According to r2SCAN meta-GGA, Ta5Cu4Si4 [I4/m] (remark: metallic, and in good metals electrons carry most of the heat) has a Pugh's ductility index (B/G) of 1.82, a longitudinal acoustic velocity of 5.62 km s⁻¹, a transverse elastic wave velocity v_t of 3.17 km s⁻¹, a mean acoustic wave velocity of 3.52 km s⁻¹, a T_D of 434 K and a minimum lattice thermal conductivity κ_min of 1.1 W/(m K).

At the HSE06 hybrid DFT level, Al(Si)–Si(Hf) in zircon-type HfSiO₄ (remark: Al_Si–Si_Hf can rearrange into a lower defect) shows a binding energy E_b (> 0 is attractive) for (Al(Si)-Si(Hf)) (q = 0) formed from Al(Si) (q = 0) + Si(Hf) (q = 0) of 1.04 eV, a binding energy E_b (> 0 is attractive) for (Al(Si)-Si(Hf)) (q = -1) formed from Al(Si) (q = -1) + Si(Hf) (q = 0) of 0.69 eV, a binding energy E_b (> 0 is attractive) for (Al(Si)-Si(Hf)) (q = -2) formed from Al(Si) (q = -1) + Si(Hf) (q = -1) of 0.28 eV and a binding energy E_b (> 0 is attractive) for (Al(Si)-Si(Hf)) (q = -3) formed from Al(Si) (q = -1) + Si(Hf) (q = -2) of -0.27 eV.

At the r2SCAN+rVV10 level, Cd(PF6)Cl [P1] shows a Cl quadrupolar coupling constant C_Q (absolute value) of 36.0 MHz and a highest pure quadrupole resonance frequency of chlorine of 18.5 MHz.

At the r2SCAN+rVV10 shifted to the HSE06 gap level, NaGaP₂Se₆ [P3̄1c, no. 163] shows a calculated absorption onset relative to the band gap of 0.37 eV, a direct absorption onset at α = 10 μm⁻¹ of 2.83 eV, an α at 589 nm (direct transitions only) of 0.11 per μm and a theoretical maximum power conversion efficiency of a 0.5 μm thick solar cell from direct absorption of 14.2 %.

According to r2SCAN+rVV10, AlAs [P4₂/mnm, no. 136] has a magnetic moment of 0.00 μ_B/atom.

According to r2SCAN+rVV10, SnSbTe3 [P21/m] has an energy of exfoliation of 21.1 meV/Å^2 and an E_exf (no vdW term) of 6.26 meV/Å^2.

According to DFT-LDA, Al4Pb [I4/m] has a minimum optical phonon frequency ω_min at the Γ point (imaginary modes negative) of 91.28 cm^-1.

At the HSE06 hybrid DFT level, the O 1s core level of BaZnO2 [P3121] shows a binding energy below the valence band edge of 526.44 eV.